Simulation summary

CSi3 (space group P3m1)
functional: PET-OMAD-S (machine-learned potential)
volume of the unit cell (4 atoms): 58.00 Å³

barium nickel titanium oxide (BaNi$_2$Ti$_2$O$_7$) (space group #139)
functional: PBEsol
remark: not the ground state
volume of the unit cell (24 atoms): 260.9 Å³
volume per atom: 10.87 Å³

TiNa$_2$RbCsO$_4$ (space group #46)
functional: r2SCAN+rVV10
volume of the unit cell (36 atoms): 648.0 Å³

SnSiO$_4$ (space group #109)
functional: MACE-MPA-0 (machine-learned potential)
volume of the unit cell: 247.6 Å³
number of atoms in the cell: 24

Hf7Ru (space group I4/mmm)
functional: r2SCAN
volume of the unit cell: 328.5 Å³
number of formula units Z: 2

intermetallic MnCo$_2$ (space group #227)
functional: MACE-MPA-0 (machine-learned potential)
volume of the unit cell: 289.5 Å³
number of formula units Z: 8
volume per atom: 12.06 Å³

WSSe (space group #160)
functional: PBE+D3(BJ)
volume of the unit cell (hexagonal axes): 166.5 Å³
number of atoms in the cell: 9
volume per atom: 18.51 Å³

Zn$_5$S$_2$Se$_2$Te (space group #119)
functional: PBEsol
volume of the unit cell (20 atoms): 442.1 Å³

MoSnS$_3$Se (space group #156)
functional: rev-vdW-DF2
volume of the unit cell: 126.8 Å³
number of formula units Z: 1

h-ScN (space group #194)
functional: PBEsol
volume of the unit cell (Z = 2): 52.79 Å³

FrPtCl5F (space group Cm)
functional: HSE06
volume of the unit cell (Z = 2): 480.5 Å³

Hf$_7$MoP$_{16}$O$_{56}$ (space group #1)
functional: r2SCAN
volume of the unit cell (Z = 1): 1165 Å³